Calculated properties

[r2SCAN+U+rVV10] VBr2 (vanadium(II) bromide) (space group R-3m): VB1–VB2 splitting in the spin channel of the VBM = 0.00 eV
[r2SCAN+U] Ti3O5 (trititanium pentoxide) (space group C2/m): VB1–VB2 splitting in the spin channel of the VBM = 0.55 eV
[r2SCAN+rVV10] KAuNpS3 (space group Cmcm): VB1–VB2 splitting in the spin channel of the VBM = 0.00 eV
[r2SCAN+U] InGeMoO6 (space group P42nm): VB1–VB2 splitting in the spin channel of the VBM = 0.46 eV
[r2SCAN+U] NiCO3 (space group R-3c): VB1–VB2 splitting in the spin channel of the VBM = 0.15 eV
[DFT (r2SCAN)] BaCuHgF6 (space group C2): VB1–VB2 splitting in the spin channel of the VBM = 0.40 eV, absolute energy difference between the majority- and minority-spin VBMs = 0.11 eV
[r2SCAN+U] LiZn2V3O8 (space group C2/c): VB1–VB2 splitting in the spin channel of the VBM = 0.01 eV
[r2SCAN+U] Li4Fe3AlO8 (space group R-3m): VB1–VB2 splitting in the spin channel of the VBM = 0.00 eV
[r2SCAN+rVV10] Cr2(NH3)6(NH2)3I3 (space group P63/mmc): VB1–VB2 splitting in the spin channel of the VBM = 0.00 eV
[r2SCAN+U] Ac3AgCo2O9 (space group Cc): VB1–VB2 splitting in the spin channel of the VBM = 0.04 eV
[DFT (r2SCAN)] stranskiite (CuZn2(AsO4)2): VB1–VB2 splitting in the spin channel of the VBM = 0.27 eV
[r2SCAN+U] MgNiO2 (space group P4/mmm): VB1–VB2 splitting in the spin channel of the VBM = 0.00 eV
[r2SCAN+rVV10] Ag2Sc2NpSe6 (space group C2/m): VB1–VB2 splitting in the spin channel of the VBM = 0.08 eV
[r2SCAN+U] CuCoAlO4 (space group P4122): VB1–VB2 splitting in the spin channel of the VBM = 0.00 eV
[DFT (r2SCAN)] Yb3B5O12 (space group Pmna): VB1–VB2 splitting in the spin channel of the VBM = 0.00 eV, absolute energy difference between the majority- and minority-spin VBMs = 0.27 eV
[r2SCAN+U] KMgNiAtO6 (space group P312): VB1–VB2 splitting in the spin channel of the VBM = 0.00 eV